DFT results

- orthorhombic AlScCaSi₂ [Pnma]: r2SCAN minimum over directions of the r2SCAN phonon-limited resistivity ρ at room temperature 26.33 μΩ·cm, r2SCAN electrical resistivity anisotropy ratio (max/min) 1.41, ρph(77 K) from Ziman's formula with r2SCAN 2.82 μΩ·cm, phonon-limited (1/ρ)(dρ/dT) at room temperature from r2SCAN 0.398 % per K, Drude mean free time of electrons at room temperature from the r2SCAN functional 20.3 fs, unscreened plasma frequency ωp from the r²SCAN functional 2.86 eV